CH3KN2O (Pbca) by r²SCAN+rVV10 → hole mass (along b) 3.1 m_e, hole mass (along a) 36 m_e
La₃Pd₂₀Ge₆ (Fm-3m) by r²SCAN → states at the Fermi level 0.38 per eV per atom
ZnSnGe₂O₆ (C2/c) by r²SCAN → formation energy -1.61 eV/atom
Ti₂V₃C₄ (C2/m) by r²SCAN → formation energy -0.80 eV/atom
Fe₈Al₂Si (C2/m), spins alternating (010) planes by GGA-PBEsol → magnetic moment 0.00 μB/atom
BaAgGa₂Sn (Imm2) by r²SCAN → formation energy -0.43 eV/atom
Ba3SiO (Pnma) by r²SCAN+rVV10 → compliances at 0 K (S11) 19.3 1/TPa, compliances at 0 K (S22) 16.9 1/TPa, compliances at 0 K (S33) 18.4 1/TPa, compliances at 0 K (S12) -3.74 1/TPa, compliances at 0 K (S13) -6.43 1/TPa, compliances at 0 K (S23) -5.19 1/TPa
BaCa₆O(PO₄)₄ (R-3m), electrons by r²SCAN+SOC → Seebeck coefficient at 900 K (doping 1e+18 per cm³) -577 μV/K, Seebeck coefficient at 900 K (doping 1e+19 per cm³) -380 μV/K, Seebeck coefficient at 900 K (doping 1e+20 per cm³) -191 μV/K, Seebeck coefficient at 900 K (doping 1e+21 per cm³) -47 μV/K
PrSiAs₃ (Pna2₁) by r²SCAN → electrons per atom (filled shells, Pr 5d) 2.0, band centre from the Fermi level (filled shells, Pr 5d) -2.56 eV, electrons per atom (filled shells, Si 3p) 2.4, electrons per atom (filled shells, As 4s) 1.6, band centre from the Fermi level (filled shells, As 4s) -10.74 eV, electrons per atom (filled shells, As 4p) 3.6
CaAuBi (R3m) by r²SCAN+rVV10 → mean Bader basin volume (Ca) 14.8 Å³, mean Bader basin volume (Au) 30.8 Å³, mean Bader basin volume (Bi) 35.5 Å³
zinc germanium diarsenide(01-12) (R3m), outermost layer a half-occupied layer of Zn, subsurface 2 As by r²SCAN → work function 5.05 eV
CuGaTe2 (P3m1) by DFT-LDA → density of states within about 0.2 eV of the Fermi level 0.261 states/eV per atom, mean Fermi velocity 3.278 10⁵ m/s